DFT results

| Compound | Space group | System | Method | Remark | Result |
|---|---|---|---|---|---|
| hexagonal In5C3N | P6_3mc | -0.75% equibiaxial strain in (10-10) | vdW-DF2 | - | strain energy per atom 0.881 meV atom⁻¹; average in-plane normal stress (+ tensile, − compressive) -0.912 GPa |
| 2H-WS2 | P6_3/mmc | strained +2.25% in shear between [11-20] and [0001] | GFN1-xTB (tight binding) | doubtful: it relaxed to a cell whose proportions differ from the given one's by over 8% | strain energy per atom 0.329 meV atom⁻¹; shear stress component 0.265 GPa |
| cubic Nb6MnMg | Pm-3 | uniaxially strained by -2.4% along [111] | r2SCAN+SOC | - | strain energy per atom 2.109 meV atom⁻¹; applied uniaxial stress (σ > 0 for tension) -1.506 GPa |
| tetragonal Au3Cd | I4/mmm | uniaxially strained by -1% along [110] | PET-OMat-S (machine-learned potential) | - | strain energy per atom 0.359 meV atom⁻¹; applied uniaxial stress (σ > 0 for tension) -0.624 GPa |
| chalcopyrite CdSiP2 | - | +2% biaxial strain parallel to (100), zero out-of-plane strain | DFT-PBEsol | - | strain energy per atom 9.129 meV atom⁻¹; average in-plane normal stress (+ tensile, − compressive) 3.350 GPa |
| Al2Ga2S5Se | C2 | +1.5% biaxial strain in the (001) plane, other dimensions held | SevenNet-l3i5 (machine-learned potential) | - | strain energy per atom 5.423 meV atom⁻¹; average in-plane normal stress (+ tensile, − compressive) 2.982 GPa |
| Y2S3 | Fddd | +2% biaxial strain in the (001) plane | CHGNet 0.3.0 (machine-learned potential) | - | strain energy per atom 3.929 meV atom⁻¹; average in-plane normal stress (+ tensile, − compressive) 1.161 GPa |
| tetragonal Sc5RhPd4 | P4/mmm | +1% equibiaxial strain in (100) | MACE-MPA-0 (machine-learned potential) | - | strain energy per atom 1.427 meV atom⁻¹; average in-plane normal stress (+ tensile, − compressive) 1.274 GPa |
| ilmenite CdSnO3 | R-3 | +1.5% uniaxial deformation along [11-20], cell otherwise fixed | DFT (r2SCAN) | - | strain energy per atom 2.467 meV atom⁻¹; applied uniaxial stress (σ > 0 for tension) 4.015 GPa |
| tetragonal Al3As2Sb | I-4m2 | -4.5% equibiaxial strain in (001) | DFT-PBEsol | - | strain energy per atom 33.79 meV atom⁻¹; average in-plane normal stress (+ tensile, − compressive) -5.084 GPa |
| tetragonal CuIn2AsSe2 | I-4m2 | +1.5% equibiaxial strain in (001) | DFT-PBEsol | - | strain energy per atom 2.181 meV atom⁻¹; average in-plane normal stress (+ tensile, − compressive) 0.941 GPa |
| monoclinic ordered PbSe0.8Te0.2 | C2/m | uniaxially strained by +1.5% along [001] | DFT (LDA) | - | strain energy per atom 1.022 meV atom⁻¹; applied uniaxial stress (σ > 0 for tension) 0.770 GPa |
| tetragonal Ba3In2O6 | I4/mmm | uniaxially strained by +0.75% along [100] | PET-OMAD-S (machine-learned potential) | - | strain energy per atom 0.200 meV atom⁻¹; applied uniaxial stress (σ > 0 for tension) 0.498 GPa |
| Ba2AuIn3 | Cm | +3% biaxial strain in the (001) plane, other dimensions held | CHGNet 0.3.0 (machine-learned potential) | - | strain energy per atom 8.598 meV atom⁻¹; average in-plane normal stress (+ tensile, − compressive) 1.360 GPa |
| SiO2 | P21/c | -0.8% biaxial strain in the (001) plane | non-SCC DFTB (tight binding) | - | strain energy per atom 0.035 meV atom⁻¹; average in-plane normal stress (+ tensile, − compressive) -0.226 GPa |
| tetragonal GaAl2As3 | I-4m2 | uniaxially strained by +1% along [001] | DFT-PBEsol | - | strain energy per atom 0.519 meV atom⁻¹; applied uniaxial stress (σ > 0 for tension) 0.755 GPa |
| cubic ZnTe | F-43m | uniaxially strained by -2.4% along [110] | DFT (r2SCAN) | - | strain energy per atom 3.817 meV atom⁻¹; applied uniaxial stress (σ > 0 for tension) -1.754 GPa |
| Pd | Fm-3m | -1.6% uniaxial strain along [111] | GFN1-xTB (tight binding) | - | strain energy per atom 0.549 meV atom⁻¹; applied uniaxial stress (σ > 0 for tension) -1.136 GPa |
| Ni2In | Cmcm | +3% uniaxial strain along [100], other dimensions held | PET-MAD-S 1.6 (machine-learned potential) | - | strain energy per atom 6.147 meV atom⁻¹; applied uniaxial stress (σ > 0 for tension) 4.761 GPa |
| cubic YRhTe | F-43m | -2.4% equibiaxial strain in (111) | DFT-PBEsol | - | strain energy per atom 15.63 meV atom⁻¹; average in-plane normal stress (+ tensile, − compressive) -4.740 GPa |
| rhombohedral BeZnS2 | R3m | +1.6% equibiaxial strain in (0001) | DFT-PBEsol | - | strain energy per atom 4.098 meV atom⁻¹; average in-plane normal stress (+ tensile, − compressive) 2.705 GPa |
| tetragonal BeGa2Te4 | I-4 | +2% equibiaxial strain in (001) | DFT (r2SCAN) | - | strain energy per atom 4.479 meV atom⁻¹; average in-plane normal stress (+ tensile, − compressive) 1.243 GPa |
| elpasolite Cs2NaScCl6 | - | +2% equibiaxial strain in (001) | PET-MAD-S 1.6 (machine-learned potential) | - | strain energy per atom 3.296 meV atom⁻¹; average in-plane normal stress (+ tensile, − compressive) 0.854 GPa |
| monoclinic MgZnHgO3 | P2/m | +2% uniaxial deformation along [001], cell otherwise fixed | DFT (r2SCAN) | - | strain energy per atom 5.354 meV atom⁻¹; applied uniaxial stress (σ > 0 for tension) 7.122 GPa |
| trigonal HfMoSi2C4 | P3m1 | +2% equibiaxial strain in (0001) | hybrid DFT (HSE06) | - | strain energy per atom 12.40 meV atom⁻¹; average in-plane normal stress (+ tensile, − compressive) 7.863 GPa |
| orthorhombic Ru2TaVO8 | Imm2 | +2.4% equibiaxial strain in (010) | PET-MAD-S 1.6 (machine-learned potential) | - | strain energy per atom 19.95 meV atom⁻¹; average in-plane normal stress (+ tensile, − compressive) 11.69 GPa |
| Ba2ZnSeO6 | Fm-3m | -1.2% uniaxial strain along [001] | DFT-PBEsol | - | strain energy per atom 0.386 meV atom⁻¹; applied uniaxial stress (σ > 0 for tension) -0.816 GPa |
| Ge2Si | P3m1 | -1.5% biaxial strain in the (0001) plane | PET-OMat-S (machine-learned potential) | - | strain energy per atom 5.417 meV atom⁻¹; average in-plane normal stress (+ tensile, − compressive) -2.631 GPa |
| monoclinic ordered CdI1.5Cl1.5 | C2 | +1% equibiaxial strain in (001) | PET-OMAD-S (machine-learned potential) | - | strain energy per atom 0.172 meV atom⁻¹; average in-plane normal stress (+ tensile, − compressive) 0.062 GPa |
| trigonal BaRhO6I | P312 | strained +2.25% in shear between [11-20] and [0001] | MACE-MPA-0+D3(BJ) (machine-learned potential) | - | strain energy per atom 0.757 meV atom⁻¹; shear stress component 0.678 GPa |
| hexagonal β-CuCNS | - | strained +3.6% in shear between [0001] and [1-100] | PET-OMAD-S (machine-learned potential) | - | strain energy per atom 0.567 meV atom⁻¹; shear stress component 0.305 GPa |
| pyroxene-type BiGaO3 | - | uniaxially strained by -1.2% along [001] | PET-OMAD-S (machine-learned potential) | - | strain energy per atom 0.371 meV atom⁻¹; applied uniaxial stress (σ > 0 for tension) -0.713 GPa |